{"formula": "cubic iron palladium phosphide Fe₃PdP", "sg": "Pm3̄m, no. 221", "xc": "r²SCAN", "remark": "doubtful", "min. optical phonon freq. at Γ (imag. as negative) [cm⁻¹]": -122.0}
{"formula": "MnPbAl2", "sg": "I4/mmm", "xc": "HSE06", "min. optical phonon freq. at Γ (imag. as negative) [cm⁻¹]": 43.09}
{"formula": "tetragonal ordered ZrCuGe₀.₅Si₀.₅Sb", "sg": "P4̄m2, no. 115", "xc": "PBEsol", "min. optical phonon freq. at Γ (imag. as negative) [cm⁻¹]": 71.68}
{"formula": "cubic Zr-Cd-Zn compound ZrCdZn₂", "sg": "F4̄3m, no. 216", "xc": "PET-OMAD-S (machine-learned potential)", "min. optical phonon freq. at Γ (imag. as negative) [cm⁻¹]": 122.1}
{"formula": "rhombohedral SbSc₃Se₂Te₄", "sg": "R3m, no. 160", "xc": "SevenNet-l3i5+D3(BJ) (machine-learned potential)", "min. optical phonon freq. at Γ (imag. as negative) [cm⁻¹]": 22.61}
{"formula": "trigonal ordered LiBa₀.₅Sr₀.₅P", "sg": "P3̄m1, no. 164", "xc": "PBEsol", "min. optical phonon freq. at Γ (imag. as negative) [cm⁻¹]": 74.14}
{"formula": "tetragonal La-Sc-In compound LaSc₂In", "sg": "P4/mmm, no. 123", "case": "on the lattice of LaY2In", "xc": "r²SCAN", "min. optical phonon freq. at Γ (imag. as negative) [cm⁻¹]": 65.91}
{"formula": "tetragonal CaGeN", "sg": "P4/nmm, no. 129", "case": "+3% uniaxial strain along [001], other dimensions held", "xc": "MACE-MPA-0 (machine-learned potential)", "min. optical phonon freq. at Γ (imag. as negative) [cm⁻¹]": 109.5}
{"formula": "trigonal rubidium lithium aluminum fluoride Rb₂LiAlF₆", "sg": "P3̄m1, no. 164", "case": "-3% biaxial strain in the (11-20) plane", "xc": "PBEsol", "min. optical phonon freq. at Γ (imag. as negative) [cm⁻¹]": 52.23}
{"formula": "monoclinic ordered GaP₀.₂₅Sb₀.₇₅", "sg": "Cm, no. 8", "case": "-2.4% biaxial strain in the (001) plane", "xc": "r²SCAN", "min. optical phonon freq. at Γ (imag. as negative) [cm⁻¹]": 38.41}
{"formula": "C10H10Cl4N2Pt", "sg": "C2/m", "case": "at 2 GPa", "xc": "rVV10", "min. optical phonon freq. at Γ (imag. as negative) [cm⁻¹]": 56.86}
{"formula": "orthorhombic AlBiInSb", "sg": "Pmm2, no. 25", "case": "-2.4% biaxial strain in the (010) plane", "xc": "vdW-DF2", "min. optical phonon freq. at Γ (imag. as negative) [cm⁻¹]": 36.15}
{"formula": "hexagonal At₂HLu", "sg": "P6₃/mmc, no. 194", "case": "at 4 GPa", "xc": "r²SCAN+D3(BJ)", "min. optical phonon freq. at Γ (imag. as negative) [cm⁻¹]": 19.88}
{"formula": "tetragonal Ti-Mo-Al compound TiMo₂Al₂", "sg": "P4/mbm, no. 127", "xc": "PBEsol", "min. optical phonon freq. at Γ (imag. as negative) [cm⁻¹]": 39.77, "basal-plane resistivity due to electron-phonon scattering at 300 K [uOhm cm]": 86.35, "phonon-limited resistivity along the c axis at 300 K [uOhm cm]": 52.18, "electron-phonon coupling constant λ": 0.376, "electron mean free path at 300 K [nm]": 4.151}
{"formula": "triclinic ordered AuTlI₁.₅Br₂.₅", "sg": "P1, no. 1", "case": "+3% biaxial strain in the (001) plane", "xc": "r²SCAN+rVV10", "min. optical phonon freq. at Γ (imag. as negative) [cm⁻¹]": 22.54}
{"formula": "trigonal hafnium manganese phosphide Hf₃MnP₄", "sg": "P3m1, no. 156", "xc": "PBEsol", "min. optical phonon freq. at Γ (imag. as negative) [cm⁻¹]": 92.92}
{"formula": "tetragonal yttrium rhodium cobalt phosphide YRhCoP₂", "sg": "I4̄m2, no. 119", "case": "on the lattice of CaRhCoP2", "xc": "SevenNet-0 (machine-learned potential)", "min. optical phonon freq. at Γ (imag. as negative) [cm⁻¹]": 81.95}
{"formula": "tetragonal ordered Ba₀.₅Sr₀.₅TaNS₂", "sg": "I4mm, no. 107", "xc": "SevenNet-0 (machine-learned potential)", "min. optical phonon freq. at Γ (imag. as negative) [cm⁻¹]": -66.13}
{"formula": "K2TeS2", "sg": "Cmc21", "xc": "HISS", "min. optical phonon freq. at Γ (imag. as negative) [cm⁻¹]": 53.84}
{"formula": "hexagonal tungsten hafnium sulfide WHfS₄", "sg": "P6̄m2, no. 187", "xc": "rVV10", "min. optical phonon freq. at Γ (imag. as negative) [cm⁻¹]": 19.89}
{"formula": "cubic calcium manganese chromium selenide CaMnCr₄Se₈", "sg": "F4̄3m, no. 216", "case": "-1% uniaxial strain along [111]", "xc": "r²SCAN", "min. optical phonon freq. at Γ (imag. as negative) [cm⁻¹]": 81.61}
{"formula": "TeSe3O8", "sg": "Ama2", "case": "-1% uniaxial strain along [010]", "xc": "PET-OMat-S+D3(BJ) (machine-learned potential)", "min. optical phonon freq. at Γ (imag. as negative) [cm⁻¹]": -51.39}
{"formula": "cubic Ti-Pt-Pd compound Ti₆PtPd", "sg": "Pm3̄, no. 200", "xc": "EAM (force field)", "min. optical phonon freq. at Γ (imag. as negative) [cm⁻¹]": 76.14}
{"formula": "orthorhombic CdSSe₂Sn₃Te", "sg": "Amm2, no. 38", "case": "on the lattice of CdZn3TeSSe2", "xc": "r²SCAN", "min. optical phonon freq. at Γ (imag. as negative) [cm⁻¹]": -85.86}
{"formula": "HfRhNiCu", "sg": "Pmmm", "case": "+1.6% biaxial strain in the (001) plane, other dimensions held", "xc": "PBEsol", "min. optical phonon freq. at Γ (imag. as negative) [cm⁻¹]": 129.2}
{"formula": "orthorhombic cobalt boride CoB", "sg": "Cmcm, no. 63", "case": "+2.25% shear strain between [010] and [100]", "xc": "HSE06", "min. optical phonon freq. at Γ (imag. as negative) [cm⁻¹]": 162.3}
{"formula": "tetragonal Ti-Cu-Ag compound TiCuAg", "sg": "I4mm, no. 107", "xc": "r²SCAN", "min. optical phonon freq. at Γ (imag. as negative) [cm⁻¹]": 168.5}
{"formula": "VCrNi8", "sg": "P4/m", "case": "+1.2% biaxial strain in the (001) plane", "xc": "SevenNet-0 (machine-learned potential)", "min. optical phonon freq. at Γ (imag. as negative) [cm⁻¹]": 130.5}
{"formula": "rhombohedral scandium boride Sc₂B", "sg": "R3̄m, no. 166", "case": "on the lattice of Y2B", "xc": "PET-OMat-S (machine-learned potential)", "remark": "doubtful: it relaxed to a cell whose proportions differ from the given one's by over 8%", "min. optical phonon freq. at Γ (imag. as negative) [cm⁻¹]": 197.3}
{"formula": "orthorhombic iridium tungsten oxide IrWO₅", "sg": "Amm2, no. 38", "xc": "PBEsol", "min. optical phonon freq. at Γ (imag. as negative) [cm⁻¹]": 74.40}
{"formula": "BaCa2LaCu", "sg": "P4/mmm", "xc": "PBEsol", "min. optical phonon freq. at Γ (imag. as negative) [cm⁻¹]": 27.62}
{"formula": "orthorhombic scandium germanide ScGe₂", "sg": "Cmcm, no. 63", "case": "+2% biaxial strain in the (001) plane, other dimensions held", "xc": "r²SCAN", "min. optical phonon freq. at Γ (imag. as negative) [cm⁻¹]": 79.28}